Computed values

LiGeO2F in Pnma / r2SCAN+rVV10 / cell volume V 524.4 Å³ / number of atoms in the cell 60